{"formula": "orthorhombic CrU2N3", "sg": "Immm", "xc": "GGA-PBE", "volume of the conventional unit cell [Å³]": 150.5, "number of formula units Z": 2, "volume per atom [Å³]": 12.54}
{"formula": "cubic Fe3S4", "sg": "F-43m", "xc": "GGA-PBEsol", "volume of the conventional unit cell [Å³]": 788.3, "number of atoms in the cell": 56}
{"formula": "Ta4CSb2P", "sg": "P-3m1", "xc": "LAK", "volume of the conventional unit cell (8 atoms) [Å³]": 142.2}
{"formula": "cubic Gd3InC", "sg": "Pm-3m", "xc": "GGA-PBE", "volume of the conventional unit cell [Å³]": 123.5, "number of atoms in the cell": 5}
{"formula": "tetragonal Hf8Pd3Zn", "sg": "P4/mmm", "xc": "r²SCAN", "volume of the conventional unit cell [Å³]": 231.8, "number of formula units Z": 1}
{"formula": "tetragonal Cd2Zn3Te5", "sg": "I-4m2", "xc": "r²SCAN", "volume of the conventional unit cell [Å³]": 622.3, "number of formula units Z": 2}
{"formula": "trigonal Sn6Se5Te", "sg": "P-3m1", "xc": "GGA-PBEsol", "volume of the conventional unit cell (12 atoms) [Å³]": 323.6}
{"formula": "orthorhombic Mg3Hf3Cu3ZnIn2", "sg": "Imm2", "xc": "r²SCAN", "volume of the conventional unit cell [Å³]": 428.3, "number of atoms in the cell": 24, "volume per atom [Å³]": 17.84}
{"formula": "WZ AlAs", "xc": "GGA-PBE", "volume of the conventional unit cell (Z = 2) [Å³]": 94.19}
{"formula": "tetragonal LaNi2P2", "sg": "I4/mmm", "xc": "r²SCAN", "volume of the conventional unit cell [Å³]": 154.5, "number of atoms in the cell": 10, "volume per atom [Å³]": 15.45}
{"formula": "wurtzite MgSe", "sg": "P63mc", "xc": "PBEsol+D3", "volume of the conventional unit cell (4 atoms) [Å³]": 103.6}
{"formula": "hexagonal Ca3AgSn3Bi2", "sg": "P-62m", "xc": "r2SCAN+rVV10", "volume of the conventional unit cell [Å³]": 253.3, "number of formula units Z": 1}
{"formula": "monoclinic Rb2Hf2O5", "sg": "C2/m", "xc": "r²SCAN", "volume of the conventional unit cell (18 atoms) [Å³]": 343.3, "volume per atom [Å³]": 19.07}
{"formula": "GaAs", "xc": "GFN1-xTB (tight binding)", "volume of the conventional unit cell (Z = 4) [Å³]": 192.7}
{"formula": "orthorhombic Ti4Si3O", "sg": "Cmmm", "xc": "PBEsol+U", "volume of the conventional unit cell (16 atoms) [Å³]": 239.3, "volume per atom [Å³]": 14.96}
{"formula": "orthorhombic BiBO3", "sg": "P212121", "xc": "HSEsol", "volume of the conventional unit cell (20 atoms) [Å³]": 253.4, "volume per atom [Å³]": 12.67}
{"formula": "monoclinic Zr15InSi16", "sg": "Cm", "xc": "r²SCAN", "volume of the conventional unit cell (Z = 2) [Å³]": 1136, "volume per atom [Å³]": 17.75}
{"formula": "Ir2Ag3Cu2", "sg": "C2/m", "xc": "MACE-MPA-0 (machine-learned potential)", "volume of the conventional unit cell (14 atoms) [Å³]": 214.4}
{"formula": "tetragonal Ba3ZrHf2O9", "sg": "P4/mmm", "xc": "GGA-PBEsol", "volume of the conventional unit cell (15 atoms) [Å³]": 217.0, "volume per atom [Å³]": 14.47}
{"formula": "Zn2SnPbAs4", "sg": "Ama2", "xc": "SevenNet-0 (machine-learned potential)", "volume of the conventional unit cell (Z = 4) [Å³]": 873.0, "volume per atom [Å³]": 27.28}
{"formula": "ThWB4", "sg": "Cmmm", "xc": "SevenNet-0 (machine-learned potential)", "volume of the conventional unit cell [Å³]": 274.7, "number of atoms in the cell": 24, "volume per atom [Å³]": 11.45}
{"formula": "orthorhombic PtCo3Si8", "sg": "Cmmm", "xc": "GFN1-xTB (tight binding)", "volume of the conventional unit cell [Å³]": 350.2, "number of formula units Z": 2}
{"formula": "Zr12Al5TlN6", "sg": "P-62m", "xc": "r²SCAN", "volume of the conventional unit cell (Z = 1) [Å³]": 398.6}
{"formula": "tetragonal BaZn3", "sg": "P4/mmm", "xc": "MS-PBEl", "volume of the conventional unit cell [Å³]": 92.03, "number of formula units Z": 1}
{"formula": "Bi2TeSe3Cl8", "sg": "P1", "xc": "HSE06+D3", "volume of the conventional unit cell (14 atoms) [Å³]": 449.3}
{"formula": "orthorhombic LaYIrGa", "sg": "Amm2", "xc": "r²SCAN", "volume of the conventional unit cell [Å³]": 193.9, "number of formula units Z": 2}
{"formula": "Cs3Sr2Cl7", "sg": "I4/mmm", "xc": "HSE", "volume of the conventional unit cell [Å³]": 928.8, "number of formula units Z": 2}
{"formula": "orthorhombic GaAl2P3", "sg": "C222", "xc": "WC", "volume of the conventional unit cell [Å³]": 492.8, "number of formula units Z": 4}
{"formula": "La2YAu", "sg": "P4mm", "xc": "r²SCAN", "volume of the conventional unit cell [Å³]": 123.0, "number of formula units Z": 1, "volume per atom [Å³]": 30.76}
{"formula": "YFeNi2", "sg": "R-3m", "xc": "r²SCAN", "volume of the conventional unit cell (hexagonal axes, Z = 9) [Å³]": 533.2, "volume per atom [Å³]": 14.81}
{"formula": "monoclinic PbGe2Se3", "sg": "P21/m", "xc": "GGA-PBEsol", "volume of the conventional unit cell [Å³]": 287.0, "number of atoms in the cell": 12}
{"formula": "cubic KSrSb", "sg": "F-43m", "xc": "r²SCAN", "volume of the conventional unit cell (12 atoms) [Å³]": 514.3, "volume per atom [Å³]": 42.86}